We ran r²SCAN with HSE06 band edges on Br vacancy in NdBi2O4Br (space group P4/mmm) (in the growth that favours it most) and found that its formation energy at the VBM for charge state +1 is -1.65 eV and its formation energy at the VBM for charge state 0 is 0.48 eV.
We ran DFT (r2SCAN) on LaMnPN (space group P4/nmm) and found that its saturation magnetisation μ_0M_s is 0.37 T and its DOS spin polarization at E_F is 31 %.
When LiAgGa2Te4 (space group I-4) is calculated with r²SCAN+SOC, the directionally averaged hole effective mass (harmonic mean) is 0.250 m_0.
When Co3FeNb2 (space group #194) is calculated with DFT (r2SCAN), the max. atomic moment is 2.73 μB, the saturation magnetisation μ_0M_s is 0.00 T, the absolute spin polarisation at the Fermi level is 0.00 % and the min(E_non-FM) − E_FM is -7 meV per magnetic atom.
When holes in Rh3InPbS2 (space group R-3m) is calculated with r²SCAN + spin-orbit coupling (remark: The undoped crystal's own electrons and holes change the coefficient by 10 μV/K or more up to 10²¹ per cm³ at 300 K, up to 10²¹ at 600 K and up to 10²¹ at 900 K, and the second set's often at heavier doping and lower temperature too. Those values, of which some even have their sign reversed, hang on the overlap, and on giving electrons and holes the same relaxation time. r2SCAN can close a real gap. HSE06 gives these bands no gap), the largest ratio of power factor to scattering time at room temperature is 1.3 ×10¹⁰ W/(m K² s), the largest ratio of power factor to scattering time at 600 K is 3.6 ×10¹⁰ W/(m K² s) and the largest ratio of power factor to scattering time at 900 K is 5.8 ×10¹⁰ W/(m K² s).
When HgAgKBr4 (space group #11) is calculated with r²SCAN+rVV10, the Br 4p electron count per atom (filled states) is 5.6 and the barycentre of the filled part of the Br 4p band referenced to the valence band edge E_v is -1.86 eV.
We ran DFT (r2SCAN) on MgCa2N2 (space group #14) (temperature: 300 K) and found that its Λ_median of heat-carrying phonons is 57 nm, its median v_g (heat carriers) is 4.3 km s⁻¹ and its median phonon lifetime (heat-carrying modes) is 12 ps.
When Ni8Si (space group #139) is calculated with DFT (r2SCAN), the Ni 3d electron count per atom (filled states) is 8.8, the occupied Ni 3d band center relative to the Fermi level is -2.23 eV, the Si 3p electron count per atom (filled states) is 3.1 and the occupied Si 3p band center relative to the Fermi level is -5.18 eV.